{"compound": "BaCuPS4", "space_group": "I-4", "method": "r²SCAN+rVV10", "shear modulus [GPa]": 10.9, "Young's modulus [GPa]": 29.8, "Poisson ratio": 0.37, "density [g/cm³]": 3.33, "hydrostatic bulk modulus [GPa]": 34.3, "universal anisotropy index": 1.7}
{"compound": "Ba2Pt4ZnGa3", "space_group": "P-4m2", "method": "r²SCAN", "shear modulus [GPa]": 18.2, "Young's modulus [GPa]": 51.4, "Poisson ratio": 0.41, "density [g/cm³]": 10.6, "hydrostatic bulk modulus [GPa]": 92.4, "universal anisotropy index": 5.9}
{"compound": "Pb2P2Se6", "space_group": "P21/c", "observed": "density 6.14 g/cm³", "method": "r²SCAN+rVV10", "shear modulus [GPa]": 15.7, "Young's modulus [GPa]": 41.2, "Poisson ratio": 0.31, "density [g/cm³]": 6.06, "hydrostatic bulk modulus [GPa]": 35.8, "universal anisotropy index": 0.71}
{"compound": "HfTi4N4", "space_group": "C2/m", "method": "r²SCAN", "shear modulus [GPa]": 130, "Young's modulus [GPa]": 330}
{"compound": "Ba8Fe8O21", "space_group": "P1", "method": "r²SCAN+U", "shear modulus [GPa]": 51.1, "Young's modulus [GPa]": 131, "Poisson ratio": 0.29, "density [g/cm³]": 5.87, "hydrostatic bulk modulus [GPa]": 102, "universal anisotropy index": 1.0}
{"compound": "AgPO3", "space_group": "Pnma", "method": "r²SCAN", "shear modulus [GPa]": 8.3, "Young's modulus [GPa]": 20.9, "Poisson ratio": 0.26, "density [g/cm³]": 4.48, "hydrostatic bulk modulus [GPa]": 12.5, "universal anisotropy index": 19}
{"compound": "MgRhCuIn", "space_group": "F-43m", "method": "r²SCAN", "shear modulus [GPa]": 36.5, "Young's modulus [GPa]": 99.7, "Poisson ratio": 0.36, "density [g/cm³]": 8.10, "hydrostatic bulk modulus [GPa]": 123, "universal anisotropy index": 6.2}
{"compound": "AgAsSeO6", "space_group": "P312", "method": "r²SCAN", "shear modulus [GPa]": 36.8, "Young's modulus [GPa]": 98.4, "Poisson ratio": 0.34, "density [g/cm³]": 5.50, "hydrostatic bulk modulus [GPa]": 79.6, "universal anisotropy index": 5.3}